Simulation summary

When La2Pt3SnGe4 in P-4m2 is calculated with r²SCAN, the calculated band gap is 0.00 eV.
We ran DFT-LDA on tetragonal LaGa6 in P4/mmm and found that its calculated band gap is 0.00 eV.
When monoclinic In2TaNbO8 in P2 (+1.5% (010) biaxial strain, out-of-plane dimension fixed) is calculated with HSE, the calculated band gap is 4.80 eV.
We ran HSE on triclinic Ag2CuAsO4 in P1 and found that its calculated band gap is 1.00 eV.
We ran HSE on Rb2Zn2O3 in C2/m and found that its calculated band gap is 3.02 eV.
When HfSn2S5Se in Cm (-4.5% uniaxial strain along [001], other dimensions held) is calculated with GW (G₀W₀@PBE), the calculated band gap is 1.43 eV.
When B2PSb in Pmc21 is calculated with r²SCAN0, the calculated band gap is 1.69 eV.
When triclinic C14H13N3O8 in P-1 is calculated with HSE, the calculated band gap is 2.43 eV.